{"compound": "CaLi2O4Ti", "space_group": "I-42m, #121", "method": "DFT-PBE", "computed energy gap [eV]": 4.5}